We ran r2SCAN on CsGeSiH (P3m1, No. 156) and found that its calculated E_gap is 1.60 eV. When CaF2-type nickel disilicide (P = 10 GPa) is calculated with r2SCAN, the room-temperature resistivity is 10.9 μΩ·cm. As measured, NiSi2 (Fm-3m) at ambient pressure has a resistivity of 50 μΩ cm (approximate). We ran r2SCAN on NaLiTa2O6 (P42/nmc) and found that its density ρ is 7.36 g/cm^3, its signed distance to the hull of all other phases (positive above) is 10 meV atom⁻¹ and its cohesion energy is 6.47 eV atom⁻¹. When D022 vanadium trialuminide (I4/mmm, No. 139) is calculated with PBE, the frequency of the lowest Γ-point optical mode (negative values denote imaginary frequencies) is 214.6 cm⁻¹.